Calculated properties

PBEsol, harmonic run on Li3Ta3Se4S2 (space group R3m, no. 160) finished: ratio of the lowest phonon gap's upper edge to its lower (1 if there is no gap) by PBEsol = 1.21, zero-point energy by PBEsol = 40.6 meV per atom, vibrational entropy at 298 K by PBEsol = 329 J/(mol K), harmonic heat capacity at 298 K by PBEsol = 270 J/(mol K)
PBEsol, harmonic run on TaAu2 (space group I4/mmm), element: Au finished: ratio of the lowest phonon gap's upper edge to its lower (1 if there is no gap) by PBEsol = 1, zero-point energy by PBEsol = 20.2 meV per atom, vibrational entropy at 298 K by PBEsol = 127.8 J/(mol K), mean frequency of Au's vibrations by PBEsol = 101 cm⁻¹, mean force constant of Au by PBEsol = 129 N/m, root-mean-square displacement of Au along one axis at 0 K by PBEsol = 0.0306 Å
PBEsol, harmonic run on La2O2(C4O4) (space group C2/m, no. 12) finished: ratio of the lowest phonon gap's upper edge to its lower (1 if there is no gap) by PBEsol = 1.2, zero-point energy by PBEsol = 99.5 meV per atom, vibrational entropy at 298 K by PBEsol = 222 J/(mol K)
PBEsol, harmonic run on YFe4Pt2 (space group P42/mnm, no. 136) finished: ratio of the lowest phonon gap's upper edge to its lower (1 if there is no gap) by PBEsol = 1, zero-point energy by PBEsol = 29.0 meV per atom, vibrational entropy at 298 K by PBEsol = 252.7 J/(mol K)
harmonic phonons (PBEsol, with r²SCAN+U's Born charges) run on NaHg2TiF6 (space group P-1, no. 2), element: Ti finished: ratio of the lowest phonon gap's upper edge to its lower (1 if there is no gap) by PBEsol = 1.02, zero-point energy by PBEsol = 42.3 meV per atom, vibrational entropy at 298 K by PBEsol = 342 J/(mol K), harmonic heat capacity at 298 K by PBEsol = 218 J/(mol K), mean frequency of Ti's vibrations by PBEsol = 349 cm⁻¹
PBEsol, harmonic run on Rh3Pb7 (space group Im-3m, no. 229) finished: ratio of the lowest phonon gap's upper edge to its lower (1 if there is no gap) by PBEsol = 1.05, zero-point energy by PBEsol = 16.6 meV per atom, vibrational entropy at 298 K by PBEsol = 486 J/(mol K)
PBEsol, harmonic run on ThPtSn (space group F-43m), element: Sn finished: ratio of the lowest phonon gap's upper edge to its lower (1 if there is no gap) by PBEsol = 1, zero-point energy by PBEsol = 19.8 meV per atom, vibrational entropy at 298 K by PBEsol = 130.5 J/(mol K), harmonic heat capacity at 298 K by PBEsol = 72.9 J/(mol K), mean frequency of Sn's vibrations by PBEsol = 123 cm⁻¹, root-mean-square displacement of Sn along one axis at 298 K by PBEsol = 0.078 Å
PBEsol, harmonic run on LiRuGa2 (space group Fm-3m), element: Ru finished: ratio of the lowest phonon gap's upper edge to its lower (1 if there is no gap) by PBEsol = 2.03, zero-point energy by PBEsol = 38.3 meV per atom, vibrational entropy at 298 K by PBEsol = 124.8 J/(mol K), mean frequency of Ru's vibrations by PBEsol = 125 cm⁻¹, mean force constant of Ru by PBEsol = 111 N/m, root-mean-square displacement of Ru along one axis at 0 K by PBEsol = 0.0415 Å
PBEsol, harmonic run on Li2PtSb (space group F-43m, no. 216), element: Sb finished: ratio of the lowest phonon gap's upper edge to its lower (1 if there is no gap) by PBEsol = 1.25, zero-point energy by PBEsol = 39.6 meV per atom, vibrational entropy at 298 K by PBEsol = 127.2 J/(mol K), harmonic heat capacity at 298 K by PBEsol = 89.2 J/(mol K), mean frequency of Sb's vibrations by PBEsol = 129 cm⁻¹, root-mean-square displacement of Sb along one axis at 298 K by PBEsol = 0.099 Å
PBEsol, harmonic run on RbAsCl6 (space group R-3, no. 148), element: Rb finished: ratio of the lowest phonon gap's upper edge to its lower (1 if there is no gap) by PBEsol = 1.18, zero-point energy by PBEsol = 29.4 meV per atom, vibrational entropy at 298 K by PBEsol = 321.6 J/(mol K), harmonic heat capacity at 298 K by PBEsol = 187.2 J/(mol K), mean frequency of Rb's vibrations by PBEsol = 48 cm⁻¹
PBEsol, harmonic run on tetragonal germania (GeO2) finished: ratio of the lowest phonon gap's upper edge to its lower (1 if there is no gap) by PBEsol = 1.1, zero-point energy by PBEsol = 80.8 meV per atom, vibrational entropy at 298 K by PBEsol = 42.9 J/(mol K), harmonic heat capacity at 298 K by PBEsol = 51.9 J/(mol K) [experimental value: standard entropy = 39.71 J/(mol K) (crII, 298.15 K), heat capacity = 50.166 J/(mol K) (tetragonal, 298 K)]
PBEsol, harmonic run on RbCdP (space group P-6m2, no. 187), element: Rb finished: ratio of the lowest phonon gap's upper edge to its lower (1 if there is no gap) by PBEsol = 1.92, zero-point energy by PBEsol = 23.8 meV per atom, vibrational entropy at 298 K by PBEsol = 129.9 J/(mol K), mean frequency of Rb's vibrations by PBEsol = 69 cm⁻¹, mean force constant of Rb by PBEsol = 25 N/m, root-mean-square displacement of Rb along one axis at 0 K by PBEsol = 0.0555 Å
PBEsol, harmonic run on LiNi3O4 (space group Pm-3m) finished: ratio of the lowest phonon gap's upper edge to its lower (1 if there is no gap) by PBEsol = 1, zero-point energy by PBEsol = 56.7 meV per atom, vibrational entropy at 298 K by PBEsol = 157.6 J/(mol K), harmonic heat capacity at 298 K by PBEsol = 164.8 J/(mol K)
PBEsol, harmonic run on ScNi2H6 (space group P6/mmm, no. 191) finished: ratio of the lowest phonon gap's upper edge to its lower (1 if there is no gap) by PBEsol = 1.13, zero-point energy by PBEsol = 150.2 meV per atom, vibrational entropy at 298 K by PBEsol = 108.9 J/(mol K), harmonic heat capacity at 298 K by PBEsol = 99.0 J/(mol K)
PBEsol, harmonic run on MgRh2Al (space group Fm-3m, no. 225) finished: ratio of the lowest phonon gap's upper edge to its lower (1 if there is no gap) by PBEsol = 1.37, zero-point energy by PBEsol = 42.8 meV per atom, vibrational entropy at 298 K by PBEsol = 103.6 J/(mol K)
PBEsol, harmonic run on vacancy-ordered double perovskite cesium hexabromotellurate (Cs2TeBr6), element: Cs finished: ratio of the lowest phonon gap's upper edge to its lower (1 if there is no gap) by PBEsol = 1.2, zero-point energy by PBEsol = 14.7 meV per atom, vibrational entropy at 298 K by PBEsol = 491.4 J/(mol K), harmonic heat capacity at 298 K by PBEsol = 220.5 J/(mol K), mean frequency of Cs's vibrations by PBEsol = 41 cm⁻¹, root-mean-square displacement of Cs along one axis at 298 K by PBEsol = 0.208 Å
PBEsol, harmonic run on Li2GeWO6 (space group R3, no. 146) finished: ratio of the lowest phonon gap's upper edge to its lower (1 if there is no gap) by PBEsol = 1.06, zero-point energy by PBEsol = 72.8 meV per atom, vibrational entropy at 298 K by PBEsol = 164 J/(mol K), harmonic heat capacity at 298 K by PBEsol = 184 J/(mol K)
PBEsol, harmonic run on ScAlGe (space group Cmcm), element: Ge finished: ratio of the lowest phonon gap's upper edge to its lower (1 if there is no gap) by PBEsol = 1, zero-point energy by PBEsol = 37.9 meV per atom, vibrational entropy at 298 K by PBEsol = 84.3 J/(mol K), mean frequency of Ge's vibrations by PBEsol = 164 cm⁻¹, mean force constant of Ge by PBEsol = 129 N/m, root-mean-square displacement of Ge along one axis at 0 K by PBEsol = 0.0401 Å
PBEsol, harmonic run on ThCr2Si2-type SmCo2Si2 finished: ratio of the lowest phonon gap's upper edge to its lower (1 if there is no gap) by PBEsol = 1.38, zero-point energy by PBEsol = 46.7 meV per atom, vibrational entropy at 298 K by PBEsol = 123.5 J/(mol K)
PBEsol, harmonic run on BaRh2Zn (space group R-3m, no. 166) finished: ratio of the lowest phonon gap's upper edge to its lower (1 if there is no gap) by PBEsol = 1.04, zero-point energy by PBEsol = 22.6 meV per atom, vibrational entropy at 298 K by PBEsol = 164.0 J/(mol K), harmonic heat capacity at 298 K by PBEsol = 96.4 J/(mol K)
PBEsol, harmonic run on B2SO6 (space group Ibam, no. 72) finished: ratio of the lowest phonon gap's upper edge to its lower (1 if there is no gap) by PBEsol = 1.11, zero-point energy by PBEsol = 115.6 meV per atom, vibrational entropy at 298 K by PBEsol = 101.7 J/(mol K)
PBEsol, harmonic run on Hf3IrAu2Al3 (space group P-62m, no. 189), element: Au finished: ratio of the lowest phonon gap's upper edge to its lower (1 if there is no gap) by PBEsol = 1.68, zero-point energy by PBEsol = 31.4 meV per atom, vibrational entropy at 298 K by PBEsol = 312.3 J/(mol K), mean frequency of Au's vibrations by PBEsol = 108 cm⁻¹, mean force constant of Au by PBEsol = 153 N/m, root-mean-square displacement of Au along one axis at 0 K by PBEsol = 0.0296 Å
PBEsol, harmonic run on ScNbSnB2 (space group P3m1, no. 156) finished: ratio of the lowest phonon gap's upper edge to its lower (1 if there is no gap) by PBEsol = 1.51, zero-point energy by PBEsol = 66.4 meV per atom, vibrational entropy at 298 K by PBEsol = 100.5 J/(mol K)
PBEsol, harmonic run on SrHf(BO3)2 (space group R-3, no. 148), element: Sr finished: ratio of the lowest phonon gap's upper edge to its lower (1 if there is no gap) by PBEsol = 1.12, zero-point energy by PBEsol = 91.6 meV per atom, vibrational entropy at 298 K by PBEsol = 182 J/(mol K), mean frequency of Sr's vibrations by PBEsol = 120 cm⁻¹, mean force constant of Sr by PBEsol = 91 N/m, root-mean-square displacement of Sr along one axis at 0 K by PBEsol = 0.0433 Å
PBEsol, harmonic run on LiPtH2 (space group P4/mmm, no. 123), element: H finished: ratio of the lowest phonon gap's upper edge to its lower (1 if there is no gap) by PBEsol = 1.44, zero-point energy by PBEsol = 102.3 meV per atom, vibrational entropy at 298 K by PBEsol = 73.2 J/(mol K), mean frequency of H's vibrations by PBEsol = 904 cm⁻¹, mean force constant of H by PBEsol = 65 N/m, root-mean-square displacement of H along one axis at 0 K by PBEsol = 0.1606 Å